Calculated properties

1. V2OSe2 [I4/mmm]: r²SCAN shear modulus 28 GPa, Young's modulus 66 GPa
2. ordered ZnBr0.5Cl1.5 [Pmm2, orthorhombic]: r2SCAN+rVV10 shear modulus 10.6 GPa, Young's modulus 27.2 GPa, Poisson ratio 0.28, density 3.56 g/cm³, hydrostatic bulk modulus 18.8 GPa, universal anisotropy index 2.9
3. Mo2Rh5Pt5 [C2/m, monoclinic]: r²SCAN shear modulus 137 GPa, Young's modulus 353 GPa, Poisson ratio 0.29, density 16 g/cm³, hydrostatic bulk modulus 280 GPa, universal anisotropy index 0.29
4. MgPt2 [Fd-3m]: r²SCAN shear modulus 57 GPa, Young's modulus 153 GPa
5. NdCuW2O8 [P-1, triclinic]: r²SCAN shear modulus 42.1 GPa, Young's modulus 109 GPa, Poisson ratio 0.30, density 7.16 g/cm³, hydrostatic bulk modulus 79.6 GPa, universal anisotropy index 1.9
6. TiSnAs [P4/nmm, tetragonal]: r²SCAN shear modulus 38.8 GPa, Young's modulus 96.6 GPa, Poisson ratio 0.24, density 6.38 g/cm³, hydrostatic bulk modulus 61.1 GPa, universal anisotropy index 0.61
7. Mg4RhPt [C2/m]: r²SCAN shear modulus 42.3 GPa, Young's modulus 106 GPa, Poisson ratio 0.25, density 6.36 g/cm³, hydrostatic bulk modulus 62.1 GPa, universal anisotropy index 3.6
8. Ca3NF3 [Pm-3m, cubic]: r²SCAN shear modulus 57 GPa, Young's modulus 139 GPa
9. Ta2CrSi6 [C222, orthorhombic]: r²SCAN shear modulus 151 GPa, Young's modulus 354 GPa, Poisson ratio 0.17, density 7.84 g/cm³, hydrostatic bulk modulus 178 GPa, universal anisotropy index 0.07
10. PtIn7Se20 [P1, triclinic]: r2SCAN+rVV10 shear modulus 11 GPa, Young's modulus 27 GPa
11. TaWOs4Al2 [P4/mmm, tetragonal]: r²SCAN shear modulus 154 GPa, Young's modulus 394 GPa
12. Zn3Mn9O16 [P-4m2, tetragonal]: r2SCAN+rVV10 shear modulus 57 GPa, Young's modulus 153 GPa
13. Ta4CoSi [I422]: r²SCAN shear modulus 114 GPa, Young's modulus 292 GPa, Poisson ratio 0.29, density 14.3 g/cm³, hydrostatic bulk modulus 228 GPa, universal anisotropy index 0.06
14. Zr4CoGa12 [Im-3m, cubic]: r²SCAN shear modulus 57.4 GPa, Young's modulus 148 GPa, Poisson ratio 0.29, density 7.47 g/cm³, hydrostatic bulk modulus 115 GPa, universal anisotropy index 0.05
15. Rh2CdGe [P4/mmm, tetragonal]: r²SCAN shear modulus 64 GPa, Young's modulus 172 GPa
16. alpha-CrF4: r2SCAN+U+rVV10 shear modulus 27 GPa, Young's modulus 64 GPa